First-principles data

melt-quenched amorphous N₀.₅₇₁₄Si₀.₄₂₈₆, point defect Caᵢ, averaged over sites
functional: DFT-HSE06
remark: this method missed its lab check in oxides; a learned potential made the glass; only 2 of 6 sites gave a value
vertical level above valence band (charge 0 to +1): 0.77 eV
vertical level below conduction band (charge 0 to +1): 3.40 eV